First-principles data

According to r²SCAN, AlAu₅Mg₄ (P4/mmm) has a conventional cell volume (10 atoms) of 171.9 Å³.
At the GGA-PBEsol level, AgCaPb₂ (P4/nmm) shows a conventional cell volume of 205.5 Å³ and a number of formula units Z of 2.
According to r²SCAN, AlMnV (P4/nmm) has a conventional cell volume (6 atoms) of 83.52 Å³.
According to HSE, HfTiO4 (Cmmm) has a conventional cell volume (12 atoms) of 137.0 Å³.
According to r²SCAN, CdCr₂Te₂ (P-4m2) has a conventional cell volume (5 atoms) of 140.1 Å³.
According to r²SCAN+rVV10, LiIn2AsSe2 (I-4m2) has a conventional cell volume of 318.5 Å³ and a number of formula units Z of 2.
At the r²SCAN+rVV10 level, NaLi7Mg4Cd4Bi8 (I-4m2) shows a conventional cell volume of 1270 Å³ and a number of formula units Z of 2.
According to r²SCAN, CuGa₄ (P3₁21) has a conventional cell volume of 250.1 Å³ and a number of formula units Z of 3.